* Hg3S2C2N2 (#12): derived from perturbation theory for the dielectric response (r²SCAN) in-plane optical anisotropy Δn 1.190